First-principles data

We ran r2SCAN with HSE06's shift on glassy Ge35S13Te52 (remark: a learned potential made the glass; this method failed a lab check: Tauc gap, between like materials) and found that its computed optical band gap (Tauc) is 0.585 eV.
We ran r2SCAN with HSE06's shift on glassy As29Ge36Se35 (remark: a learned potential made the glass; this method failed a lab check: Tauc gap, between like materials) and found that its computed optical band gap (Tauc) is 0.786 eV.
We ran r2SCAN with HSE06's shift on amorphous Hf53Ta31Si16 oxide (remark: a learned potential made the glass) and found that its computed optical band gap (Tauc) is 4.980 eV and its refractive index at a wavelength of 633 nm is 2.018.
We ran r2SCAN with HSE06's shift on glassy As27S18Si6Te49 (remark: a learned potential made the glass; this method failed a lab check: Tauc gap, between like materials) and found that its computed optical band gap (Tauc) is 0.850 eV.
When glassy Si0.94Al0.06OxNy (N/(N+O) = 0.87) is calculated with r2SCAN with HSE06's shift (remark: a learned potential made the glass), the computed optical band gap (Tauc) is 4.726 eV and the refractive index at a wavelength of 633 nm is 1.974.
We ran r2SCAN with HSE06's shift on glassy La0.49Al0.28Zr0.23O1.615 (remark: a learned potential made the glass) and found that its computed optical band gap (Tauc) is 5.374 eV and its refractive index at a wavelength of 633 nm is 2.006.
We ran r2SCAN with HSE06's shift on glassy Al0.57Si0.43O1.715 (remark: a learned potential made the glass) and found that its computed optical band gap (Tauc) is 6.28 eV and its refractive index at a wavelength of 633 nm is 1.583.
When amorphous La53Ti47 oxide is calculated with r2SCAN with HSE06's shift (remark: a learned potential made the glass), the computed optical band gap (Tauc) is 4.588 eV and the refractive index at a wavelength of 633 nm is 2.146.
When amorphous Zr29Pb23Bi17Te31 oxide is calculated with r2SCAN with HSE06's shift (remark: a learned potential made the glass), the computed optical band gap (Tauc) is 3.373 eV and the refractive index at a wavelength of 633 nm is 2.219.
We ran r2SCAN with HSE06's shift on amorphous Si77Zr23 oxide (remark: a learned potential made the glass) and found that its computed optical band gap (Tauc) is 5.985 eV and its refractive index at a wavelength of 633 nm is 1.604.
We ran r2SCAN with HSE06's shift on glassy Ge42Sb14Te44 (remark: a learned potential made the glass; this method failed a lab check: Tauc gap, between like materials) and found that its computed optical band gap (Tauc) is 0.462 eV.
When amorphous Ta82Al18 oxide is calculated with r2SCAN with HSE06's shift (remark: a learned potential made the glass), the computed optical band gap (Tauc) is 4.668 eV and the refractive index at a wavelength of 633 nm is 2.043.
We ran r2SCAN with HSE06's shift on amorphous Si57Mg37B6 oxynitride with 54% N (remark: a learned potential made the glass) and found that its computed optical band gap (Tauc) is 4.831 eV and its refractive index at a wavelength of 633 nm is 1.801.
We ran r2SCAN with HSE06's shift on glassy Ge12In16Te72 (remark: a learned potential made the glass; this method failed a lab check: Tauc gap, between like materials) and found that its computed optical band gap (Tauc) is 0.628 eV.
We ran r2SCAN with HSE06's shift on glassy Ge19S9Se72 (remark: a learned potential made the glass; this method failed a lab check: Tauc gap, between like materials) and found that its computed optical band gap (Tauc) is 1.83 eV.
When glassy B0.69Al0.31O1.5 is calculated with r2SCAN with HSE06's shift (remark: a learned potential made the glass), the computed optical band gap (Tauc) is 7.147 eV and the refractive index at a wavelength of 633 nm is 1.529.
We ran r2SCAN with HSE06's shift on glassy Bi0.1Te0.9O1.95 (remark: a learned potential made the glass) and found that its computed optical band gap (Tauc) is 3.481 eV and its refractive index at a wavelength of 633 nm is 2.219.
When glassy Ta0.71Nb0.21La0.08O2.42 is calculated with r2SCAN with HSE06's shift (remark: a learned potential made the glass), the computed optical band gap (Tauc) is 4.500 eV and the refractive index at a wavelength of 633 nm is 2.131.
When glassy Hf0.51Al0.49OxNy (N/(N+O) = 0.34) is calculated with r2SCAN with HSE06's shift (remark: a learned potential made the glass), the computed optical band gap (Tauc) is 3.781 eV and the refractive index at a wavelength of 633 nm is 2.140.
We ran r2SCAN with HSE06's shift on amorphous Ge36S36Te28 (remark: a learned potential made the glass; this method failed a lab check: Tauc gap, between like materials) and found that its computed optical band gap (Tauc) is 0.964 eV.
When glassy Ti0.41Sr0.31Zr0.28O1.69 is calculated with r2SCAN with HSE06's shift (remark: a learned potential made the glass), the computed optical band gap (Tauc) is 4.558 eV and the refractive index at a wavelength of 633 nm is 2.082.
We ran r2SCAN with HSE06's shift on glassy Ge15Sb34Se51 (remark: a learned potential made the glass; this method failed a lab check: Tauc gap, between like materials) and found that its computed optical band gap (Tauc) is 0.973 eV.
We ran r2SCAN with HSE06's shift on glassy Hf0.52Al0.38Lu0.1O1.76 (remark: a learned potential made the glass) and found that its computed optical band gap (Tauc) is 5.644 eV and its refractive index at a wavelength of 633 nm is 1.944.
We ran r2SCAN with HSE06's shift on glassy Ba0.38Hf0.38Zr0.24O1.62 (remark: a learned potential made the glass) and found that its computed optical band gap (Tauc) is 5.264 eV and its refractive index at a wavelength of 633 nm is 1.966.